Computed values

Q: What does DFT (PBEsol) give for Zr₃O₄ in No. 38?
A: The calculated smallest direct gap is 0.62 eV.